Computed values

| Crystal | Symmetry | Method | Estimated Eem (Ce³⁺, 5d→4f) [eV] |
|---|---|---|---|
| GdBrF2 | R-3m | an estimate of Ce³⁺'s light (r2SCAN+U ΔSCF and a learned potential's force constants, scaled to measurement) | 4.25 |
| Sr3La(BO3)3 | R-3 | an estimate of Ce³⁺'s light (r2SCAN+U ΔSCF and a learned potential's force constants, scaled to measurement) | 2.28 |